First-principles data

Calculations on CaTa3S6 (calcium tantalum sulfide) (P6_3/mcm) with DFT-r2SCAN yield a real part of the dielectric function at 633 nm of 12 and an optical dielectric constant (imaginary part, 633 nm) of 1.2.
With DFT-r2SCAN, we obtain for Ba3SrGa3 (P63/mmc) a real part of the dielectric function at 633 nm of 2.9 and an optical dielectric constant (imaginary part, 633 nm) of 18.